Computed values

Within HSE06 hybrid DFT, the Ga–Sn complex (Ga$_{Si}$–Sn$_{Ge}$) in zinc blende Si$_{0.5}$Ge$_{0.5}$ (F$\bar{4}$3m) (ordered alloy structure) (remark: shallow levels aren't counted) is found to have an energetically favoured charge state throughout the gap of -1 e.

Within MS2, Cd$_2$HgSeTe$_2$ (Cm) (remark: doubtful: it includes the strain energy of another functional's geometry) is found to have a formation energy of -0.4 eV atom⁻¹.

Within r2SCAN meta-GGA, ilmenite-type zinc metatitanate (R$\bar{3}$) is found to have a Fröhlich-model mass m* of valence-band holes of 1.6 m_0 and a Fröhlich effective mass for electrons of 4.0 m_0.

Within r2SCAN meta-GGA, FeCo$_5$ intermetallic (P4/mmm) is found to have a net spin moment of 2.0 Bohr magnetons per atom.

Within r2SCAN meta-GGA, Cr$_2$CoRu intermetallic (Pmmm) is found to have a magnetic ordering (Curie) temperature of 1600 K, a MFA critical temperature T$_c$ of 2260 K, a Curie-Weiss temperature θ$_{CW}$ of -1620 K and a width of the magnon spectrum of 672 meV.

A N substitutional on S in AgPS (Pnma) was studied in HSE06 hybrid DFT, where its (-1/0) defect level above the top of the valence band equals 0.05 eV and its (-1/0) defect level below the bottom of the conduction band equals 0.84 eV.

Within r2SCAN+rVV10, BaSr$_2$La$_2$YTe$_6$ (P$\bar{4}$m2) is found to have a net spin moment of 0.0 Bohr magnetons per atom.

MoGa$_5$ intermetallic (P6$_3$22) was studied in r2SCAN meta-GGA, where its absorption cross section per particle volume (C$_{abs}$/V) for a small sphere immersed in water, 400 to 700 nm equals 6.6 μm²/μm³ and its absorption cross section per particle volume (C$_{abs}$/V) for a small sphere immersed in water, 700 to 1350 nm equals 2.9 μm²/μm³.

A La substitutional on Ca in Ca$_2$TiSnSi$_2$O$_{10}$ (P$\bar{1}$) was studied in r2SCAN with HSE06 band edges (remark: further charges may be stable), where its 300 K emission peak width (FWHM) for capture of a VBM hole by the 0 charge state equals 0.71 eV.

Within r2SCAN with HSE06 band edges, a N substitutional on O in parawollastonite (monocalcium silicate) (P2$_1$/c) (atomic position 4e: 0.27, 0.12, 0.39) is found to have a ZPL energy for electron capture by the 0 charge state of 3.82 eV, a relaxation energy E$_{rel}$ (electron capture, initial charge 0) of 1.49 eV, an avg. phonon energy (e⁻ capture at q = 0) of 81 meV, a HR factor S, lower limit (e⁻ capture, charge state 0) of 18.4 and a PL peak position for radiative electron capture by the 0 charge state of 2.33 eV.

LiHoP4O12 (C2/c) was studied in r2SCAN meta-GGA, where its high-frequency dielectric constant equals 2.61, its lattice contribution to the static dielectric constant equals 3.65, its refractive index equals 1.62, its optical anisotropy Δn equals 0.021, its reflectance in the transparent region below the gap equals 0.055 and its electronic polarizability α$_e$ equals 18.3 Å³ per formula unit.

Within MACE-MPA-0 (machine-learned potential), CeCoSiH (P4/nmm) is found to have a formation energy of -0.7 eV atom⁻¹.

CuPt-ordered InAlP2 (R3m) (-1% biaxial strain in the (0001) plane) was studied in r2SCAN meta-GGA, where its wavenumber of the lowest-lying optical phonon at the Brillouin zone centre (negative if imaginary) equals 81.75 cm⁻¹, its average κ$_L$ at room temperature equals 43.52 W m-1 K-1, its phonon thermal conductivity perpendicular to the c-axis at room temperature equals 48.97 W m-1 K-1, its phonon thermal conductivity along the c-axis at room temperature equals 32.62 W m-1 K-1 and its orientation-averaged phonon thermal conductivity at room temperature for isotopically pure material equals 43.73 W m-1 K-1.

Within r2SCAN meta-GGA, ErCo3Ga2 (P6/mmm) is found to have a formation energy of -0.3 eV atom⁻¹.

Within r2SCAN+rVV10, Fd$\bar{3}$m YPt$_2$(111)/Fm$\bar{3}$m ZrO$_2$(111) is found to have a shortest interatomic distance across the interface of 2.17 Å and a potential step due to the interface dipole of -0.204 eV.

Within DFT (PBEsol), Cd3BeSeTe3 (R3m) is found to have a wavenumber of the lowest-lying optical phonon at the Brillouin zone centre (negative if imaginary) of 23.13 cm⁻¹.

Within r2SCAN meta-GGA, ScZrNiIr intermetallic (F$\bar{4}$3m) is found to have an incompressibility of 158 GPa.

Within r2SCAN meta-GGA, MgPt$_2$Zn$_6$ intermetallic (C2/m) is found to have an intraband plasma frequency of 6.31 eV, a root-mean-square Fermi velocity of 9.98 ×10⁵ m/s, a product of resistivity and mean free path of 12.8 ×10⁻¹⁶ Ω m², a minimum plasma energy ħω_p of 5.63 eV, a maximum plasma frequency of 6.99 eV and a best-axis ρλ of 11.0 ×10⁻¹⁶ Ω m².

Li$_8$NpTe$_6$ (lithium neptunium telluride) (R$\bar{3}$) was studied in r2SCAN+rVV10, where its Li–Te nearest-neighbor distance equals 2.75 Å and its Np–Te nearest-neighbor distance equals 3.06 Å.

Within r2SCAN+rVV10, C$_{18}$H$_{10}$Cl$_2$ (P$\bar{1}$) is found to have an electron DOS mass m$_{de}$ of 5.5 m_0, an effective density of states at the conduction band edge at room temperature of 3.2e+20 cm^-3, a gap to the next-higher conduction band of 0.08 eV, a m$_h$* of 4.0 m_0, a m*$_{DOS}$,h of 3.4 m_0 and a N$_v$ at room temperature of 1.6e+20 cm^-3.

The (10$\bar{1}$2) surface of CaZn$_2$Sb$_2$ (calcium zinc antimonide) (P$\bar{3}$m1) (Sb-terminated, with Zn beneath, from the bulk band edges) was studied in HSE06 hybrid DFT, where its surface electron affinity χ equals 3.9 eV.

Migration of the Ba interstitial in cubic barium zirconium oxide (ion charge: 2, path: the easiest) was studied in HSE06 on a learned potential's paths, where its activation energy for migration equals 0.85 eV.

Within r2SCAN meta-GGA, the (010) surface of Ti$_3$SnC (titanium tin carbide) (Cmcm) (Sn-terminated, with 2 Ti beneath) is found to have a vacuum work function of 4.6 eV.

Within HSE06 hybrid DFT, a S substitutional on F in SrYF$_5$ (strontium yttrium fluoride) (C2/c) (atomic position 4e: 0, 0.88, 0.25) (remark: further charges may be stable) is found to have a (+1/+3) defect level above the top of the valence band of 2.93 eV, a (+1/+3) defect level below the bottom of the conduction band of 6.55 eV, a (0/+1) defect level above the top of the valence band of 3.96 eV, a (0/+1) defect level below the bottom of the conduction band of 5.52 eV, a (-1/0) defect level above the top of the valence band of 4.40 eV and a (-1/0) defect level below the bottom of the conduction band of 5.08 eV.